Compound & Symmetry & Theory & Result \\
\hline
LaNiC$_2$ & Amm2 & PET-OMAD-S (machine-learned potential) & conventional cell volume 108.5 Å³; number of atoms in the cell 8 \\
scheelite-type YAsO$_4$ & - & GGA-PBEsol & conventional cell volume 278.0 Å³; number of atoms in the cell 24 \\
RuIr$_6$Ni & P4/mmm & SOGGA & conventional cell volume 107.7 Å³; number of atoms in the cell 8 \\
fluorite-type PtAl$_2$ & - & MACE-MPA-0 (machine-learned potential) & conventional cell volume (12 atoms) 208.8 Å³ \\
Zr$_2$CSn MAX phase & - & GGA-PBE & conventional cell volume 145.1 Å³; number of atoms in the cell 8; volume per atom 18.13 Å³ \\
MnNiAl & P4/nmm & HSE & conventional cell volume 67.90 Å³; number of formula units Z 2; volume per atom 11.32 Å³ \\
Zn$_2$Ga$_2$Al$_3$ & P$\bar{1}$ & r²SCAN & conventional cell volume (7 atoms) 119.3 Å³ \\
Sr2BrClI2 & Cm & BEEF-vdW & conventional cell volume 534.0 Å³; number of formula units Z 2 \\
TiSiO4 & P2 & GGA-PBE & conventional cell volume (18 atoms) 300.8 Å³; volume per atom 16.71 Å³ \\
La2CoGe & P21/m & r²SCAN & conventional cell volume (8 atoms) 207.6 Å³; volume per atom 25.95 Å³ \\
LiGaTe2 & P-4m2 & r2SCAN+rVV10 & conventional cell volume 116.5 Å³; number of formula units Z 1 \\
Ho$_2$RuPt & P2$_1$/m & r²SCAN & conventional cell volume (Z = 2) 177.4 Å³ \\